Crystal & Symmetry & Case & Theory & Remark & Result \\
\hline
(010)-oriented AgLaCaTe$_{3}$ surface & P2$_{1}$/m & 10.8 Å thick & hybrid DFT (HSE06) & - & computed E$_{g}$ 1.33 eV \\
VNb$_{2}$O$_{4}$ & P1 & - & r2SCAN+U & the magnetic order is undecided & net magnetization 0.05 μB/atom \\
Au7Bi & Fm-3m & - & DFT-PBEsol & - & density of states within about 0.4 eV of the Fermi energy 0.338 states/eV per atom \\
Tl$_{3}$I$_{2}$Br & Immm & - & r2SCAN+rVV10 shifted to the HSE06 gap & - & computed offset of the absorption onset above the band gap 0.09 eV; direct-transition absorption onset at α = 10 × 10⁴ cm⁻¹ 3.49 eV; absorption coefficient at 589 nm from direct transitions 0.00 per μm; ideal solar cell efficiency for a 0.5 μm thick absorber with direct absorption only 8.9 % \\
ZnYMg & P31m & Cd at the Mg position, 1 in every 9 substituted & vdW-DF3-opt2 & - & density of states within about 0.4 eV of the Fermi energy 0.735 states/eV per atom \\
silver thioarsenate & Pmn2$_{1}$ & - & GW (G₀W₀@r2SCAN) & - & Z factor at the valence band edge 0.74; quasiparticle weight at the conduction band minimum 0.77 \\
CuNiSr$_{2}$P$_{2}$ & P-6m2 & - & DFT (r2SCAN) & - & density of states within about 0.2 eV of the Fermi energy 0.361 states/eV per atom; Voigt–Reuss–Hill shear modulus 47.52 GPa; Young's modulus E in the Hill approximation 118.7 GPa; elastic stiffness constant C$_{11}$ 161.0 GPa; elastic stiffness constant C$_{12}$ 58.76 GPa; elastic stiffness constant C$_{13}$ 38.72 GPa \\
InGaAs$_{2}$ (001) (P-4m2) [zincblende (100)]/CuAlTe$_{2}$ (001) (I-42d), fit 4 & - & - & r2SCAN+rVV10 & - & minimum atom–atom separation across the interface 2.36 Å \\
(130)-oriented zirconium digermanide surface & Cmcm & - & DFT-PBEsol & - & γ$_{surf}$ 1.47 J/m² \\
Ba2RhIrZn6 & R-3m & - & DFT (r2SCAN) & - & density of states at the Fermi level with spin-orbit coupling 0.45 per eV per atom \\
cubic perovskite NiAgF$_{3}$ & - & - & PBEsol+U & - & mean atomic volume 12.3 Å3/atom \\
PuRb$_{3}$F$_{6}$ & C2 & - & r2SCAN+U & - & Pu magnetic moment 4.37 μ_B \\
Pd$_{2}$NiK$_{3}$O$_{6}$ & C2/m & - & r2SCAN+U & - & 3p-projected electron count per K site in the occupied bands 5.9; centre of gravity of the occupied K 3p states with respect to the top of the valence band -14.39 eV; 3d-projected electron count per Ni site in the occupied bands 8.2; centre of gravity of the occupied Ni 3d states with respect to the top of the valence band -3.97 eV; 4d-projected electron count per Pd site in the occupied bands 8.1; centre of gravity of the occupied Pd 4d states with respect to the top of the valence band -4.32 eV \\
YGeS & P4/nmm & - & DFT (r2SCAN) & - & reflectance dip wavelength 430 nm; reflectivity at the bottom of the spectral dip 29 % \\
CuHF$_{3}$ & P2$_{1}$/c & - & r2SCAN+U & - & unsigned quadrupole coupling constant (QCC) of H 0.098 MHz; highest nuclear quadrupole resonance frequency of hydrogen 0.076 MHz \\
(10-10)-oriented Co$_{6}$ScGe$_{4}$ surface & P-6m2 & terminated by half a layer of Sc, with Co beneath & DFT (r2SCAN) & - & work function φ 3.86 eV \\
VCaKO$_{4}$ & Cmcm & - & r2SCAN shifted to the HSE06 gap & - & refractive index in the long-wavelength limit 1.84; electronic dielectric constant 3.38; refractive index at a wavelength of 589 nm 1.88; double refraction at long wavelengths 0.059; 589 nm birefringence 0.062; ν$_{d}$ 31 \\
GaInCa & P6$_{3}$mc & - & DFT (r2SCAN) & - & free-carrier plasma frequency 1.82 eV; √⟨v_F²⟩ 5.58 ×10⁵ m/s; ρλ 87.3 ×10⁻¹⁶ Ω m²; ω$_{p}$,min 1.30 eV; highest plasma frequency ω$_{p}$ in any direction 2.03 eV; resistivity × MFP along the best axis 71.1 ×10⁻¹⁶ Ω m² \\
Ag$_{4}$SbTe$_{4}$ & C2/m & - & r2SCAN+rVV10 & - & computed E$_{g}$ (with SOC) 0.00 eV \\
CuP$_{3}$O$_{8}$ & C2/m & n-type conduction & r2SCAN + spin-orbit coupling & - & thermoelectric power (TEP) at 600 K with doping of 1e+18 per cubic centimetre -533 μV K⁻¹; thermoelectric power (TEP) at 600 K with doping of 1e+19 per cubic centimetre -337 μV K⁻¹; thermoelectric power (TEP) at 600 K with doping of 1e+20 per cubic centimetre -156 μV K⁻¹; thermoelectric power (TEP) at 600 K with doping of 1e+21 per cubic centimetre -66 μV K⁻¹ \\
CuCo$_{5}$Ti$_{6}$ & Immm & Ga at the Co position (site 2 of 3), 1 in every 10 substituted & DFT-PBEsol & doubtful: it relaxed to a cell whose proportions differ from the given one's by over 8% & ΔE$_{sub}$ 0.20 eV \\
UFeSr$_{2}$O$_{6}$ & P2$_{1}$/c & - & r2SCAN+U & - & (V$_{xx}$ − V$_{yy}$)/V$_{zz}$ at the Sr site 0.60; (V$_{xx}$ − V$_{yy}$)/V$_{zz}$ at the Fe site 0.06 \\
Y₂MnSe₄ & Fd3̄m, #227 & - & r2SCAN + spin-orbit coupling & - & magnetic anisotropy energy density 0.026 MJ/m³; anisotropy energy E$_{ani}$ 0.031 meV per magnetic atom \\
Cd$_{8}$Ag$_{5}$ & I-43m & - & r2SCAN+rVV10 & - & Wulff-averaged surface energy 1.084 J/m²; Wulff shape flatness 1; elongation of the equilibrium crystal shape 1; ECS sphericity 0.98; energy of formation of a 5 nm nanocrystal 0.085 eV atom⁻¹ \\